Simulation summary

r²SCAN predicts that MgPdGa2 (Cmcm) has an E above hull of 0.0 meV/atom, an E_coh of 3.35 eV per atom, a total density of states (TDOS) at EF of 0.28 per eV per atom, a band-structure Sommerfeld coefficient γ_band of 2.64 mJ/(mol K²) and a ρ of 6.63 g cm⁻³.